Simulation summary

We ran r²SCAN+rVV10 on platinum tin telluride (PtSnTe) (space group Pca21) and found that its volume of the conventional unit cell is 277.4 Å³ and its number of atoms in the cell is 12.
When ZnPCl (space group P63/mmc) is calculated with r²SCANh, the volume of the conventional unit cell (18 atoms) is 383.2 Å³.
We ran rVV10 on Sn3ZrS6Te2 (space group P3m1) and found that its volume of the conventional unit cell is 308.1 Å³ and its number of formula units Z is 1.
When In6PAs5 (space group C222) is calculated with SOGGA11, the volume of the conventional unit cell is 684.0 Å³ and the number of formula units Z is 2.
When intermetallic CuGaAl (space group F-43m) is calculated with DFT (LDA), the volume of the conventional unit cell (12 atoms) is 180.8 Å³.
We ran DFT (r2SCAN) on sodium aluminum germanide (NaAlGe) (space group P4/nmm) and found that its volume of the conventional unit cell (Z = 2) is 126.4 Å³.
We ran hybrid DFT (HSE06) on intermetallic NiPtAl2 (space group I-4m2) and found that its volume of the conventional unit cell is 105.5 Å³ and its number of formula units Z is 2.
We ran DFT (r2SCAN) on ruthenium iridium nickel silicide (RuIr2NiSi8) (space group Pmmm) and found that its volume of the conventional unit cell (12 atoms) is 174.6 Å³ and its volume per atom is 14.55 Å³.
We ran MACE-MPA-0 (machine-learned potential) on Zr3SnO8 (space group Immm) and found that its volume of the conventional unit cell is 317.0 Å³ and its number of formula units Z is 2.
When Ge5Te6 (space group Cc) is calculated with DFT (r2SCAN), the volume of the conventional unit cell (Z = 4) is 1494 Å³.
When Pd2CuPAs (space group Pmm2) is calculated with DFT-PBE, the volume of the conventional unit cell (Z = 1) is 91.06 Å³.
We ran DFT (LDA) on intermetallic Y2AgCu (space group P4/mmm) and found that its volume of the conventional unit cell (4 atoms) is 83.55 Å³ and its volume per atom is 20.89 Å³.
We ran r²SCAN50 on potassium hexaiodotellurate(IV) (space group Fm-3m) and found that its volume of the conventional unit cell (Z = 4) is 1546 Å³ and its volume per atom is 42.94 Å³.
When magnesium carbodiimide (space group R-3m) is calculated with r²SCAN+rVV10, the volume of the conventional unit cell (hexagonal axes) is 128.3 Å³ and the number of atoms in the cell is 12.
We ran r²SCAN+D3(BJ) on YBrCl2 (space group P1) and found that its volume of the conventional unit cell is 255.9 Å³, its number of atoms in the cell is 8 and its volume per atom is 31.99 Å³.
We ran DFT (r2SCAN) on intermetallic TaBe (space group Cmcm) and found that its volume of the conventional unit cell (8 atoms) is 104.3 Å³.
We ran rVV10 on TaZrSeTe3 (space group P3m1) and found that its volume of the conventional unit cell is 170.0 Å³ and its number of formula units Z is 1.
We ran DFT-PBEsol on Al2GaInP2Sb2 (space group P2) and found that its volume of the conventional unit cell is 204.6 Å³, its number of formula units Z is 1 and its volume per atom is 25.58 Å³.
We ran DFT (r2SCAN) on CuNi4O8 (space group R-3m) and found that its volume of the conventional unit cell (hexagonal axes) is 398.2 Å³ and its number of formula units Z is 3.
We ran PET-OMAD-S (machine-learned potential) on indium gallium sulfide (In2GaS3) (space group P-3m1) and found that its volume of the conventional unit cell is 125.2 Å³ and its number of atoms in the cell is 6.
When cesium magnesium bismuth bromide (CsMgBiBr6) (space group P-31c) is calculated with PET-MAD-S 1.6 (machine-learned potential), the volume of the conventional unit cell (Z = 2) is 727.4 Å³.
When Pb2In3PaSe6 (space group C2/m) is calculated with r²SCAN+rVV10, the volume of the conventional unit cell is 708.0 Å³, the number of formula units Z is 2 and the volume per atom is 29.50 Å³.
When titanium vanadium oxide (Ti3VO6) (space group Pm) is calculated with PET-OMat-S (machine-learned potential) (remark: doubtful: it relaxed to a cell whose proportions differ from the given one's by over 8%), the volume of the conventional unit cell is 114.9 Å³ and the number of atoms in the cell is 10.
When WSSe (space group P-3m1) is calculated with PBE+D3(BJ), the volume of the conventional unit cell is 111.4 Å³, the number of formula units Z is 2 and the volume per atom is 18.57 Å³.
When copper palladium platinum sulfide (CuPdPtS3) (space group P-4m2) is calculated with DFT (r2SCAN), the volume of the conventional unit cell (Z = 2) is 219.1 Å³.
We ran MACE-MPA-0 (machine-learned potential) on TiMnCoSn (space group F-43m) and found that its volume of the conventional unit cell is 230.9 Å³ and its number of atoms in the cell is 16.
We ran TM on In4NP3 (space group P3m1) and found that its volume of the conventional unit cell (Z = 1) is 182.1 Å³.
We ran r²SCAN+rVV10 on yttrium scandium zirconium phosphide (Y2Sc2ZrP3) (space group Ama2) and found that its volume of the conventional unit cell (32 atoms) is 626.2 Å³.
We ran AM05 on RbNbP2O8 (space group C2/m) and found that its volume of the conventional unit cell is 389.9 Å³ and its number of formula units Z is 2.
We ran PW91 on silver copper germanide (Ag5CuGe2) (space group Pmm2) and found that its volume of the conventional unit cell (8 atoms) is 139.2 Å³.
We ran DFT (r2SCAN) on Nb3Ca2O6I (space group P-3c1) and found that its volume of the conventional unit cell is 427.0 Å³ and its number of atoms in the cell is 24.
We ran PET-OMat-S (machine-learned potential) on potassium azide (space group R-3m) and found that its volume of the conventional unit cell (hexagonal axes, 12 atoms) is 255.5 Å³ and its volume per atom is 21.29 Å³.